Computed values

Cu6AlGe (space group Pmm2) by r²SCAN => temperature coefficient of resistance (TCR) at 300 K 0.36 % per K, ρ(77 K) 1.0 μΩ cm, 300 K resistivity of a 8 nm line along the most conductive of the three axes 12 μΩ cm, 300 K current-weighted mean free path of conduction electrons 15 nm, Drude relaxation time at 300 K 14 fs, electronic part of the thermal conductivity at 300 K derived from the electrical resistivity via the W–F law 110 W/(m·K)
BiYSrBaO6 (space group F-43m, cubic) by r²SCAN => D_calc 6.58 g/cc
AlAgSrGe2 (space group I-4m2, tetragonal) by r²SCAN => average Bader volume per Sr atom 19.2 Å3, average Bader volume per Ag atom 21.7 Å3, average Bader volume per Al atom 11.8 Å3, average Bader volume per Ge atom 27.1 Å3
HgTi2C (space group R-3m) by PET-OMat-S (machine-learned potential) => c44 61.13 GPa, Voigt-Reuss-Hill Poisson ratio ν_VRH 0.236, longitudinal wave velocity of the polycrystalline aggregate 5.186 km/s, polycrystalline shear wave velocity 3.048 km/s, Debye temperature derived from elastic moduli 407.7 K
ordered Na0.5Li0.5BeP (space group P-3m1, trigonal) by GGA-PBEsol => directionally averaged hole effective mass (harmonic mean) 0.448 m₀, shear modulus (VRH average) 42.98 GPa, isotropic Young's modulus in the Voigt–Reuss–Hill (VRH) scheme 102.4 GPa, c11 198.8 GPa, c12 45.56 GPa
AgPd2Sc (space group P4/mmm, tetragonal), on the lattice of ScPd2Cu by GGA-PBEsol => electrical resistivity at 300 K 10.3 μΩ cm
PuTlCl6 (space group R-3, rhombohedral) by r²SCAN+rVV10 => effective density of states in the valence band at 300 K 4e+20 cm⁻³, separation of the two highest valence bands in the VBM spin channel 0.29 eV, energy separation between the spin-up and spin-down valence-band maxima 0.05 eV
AgPd2W (space group P4/mmm, tetragonal) by HSE => calculated E_gap 0.00 eV
CuV2Ti (space group P4mm, tetragonal) by r²SCAN => Cu quadrupolar coupling constant CQ (absolute value) 13.9 MHz, highest Cu NQR frequency 6.93 MHz
C6H8CuN10O2 (space group P21/c, monoclinic) by r²SCAN+rVV10 shifted to the HSE06 gap => index of refraction at 589 nm for light polarized 16° from the c-axis 1.68, index of refraction along b at a wavelength of 589 nm 1.70, refractive index at 589 nm in a direction 49° from the a axis 1.82
RhMo3N (space group Pm-3m, cubic) by r²SCAN => bulk modulus K 298 GPa
Sn2Pd3La2 (space group C2/m, monoclinic) by r²SCAN => ωp 3.57 eV, Fermi velocity vF (rms) 5.38 ×10⁵ m/s, resistivity–mean free path product (ρλ) 21.5 ×10⁻¹⁶ Ω m², smallest intraband plasma frequency 2.31 eV, largest intraband plasma frequency 5.05 eV, ρλ product along the best axis 11.3 ×10⁻¹⁶ Ω m²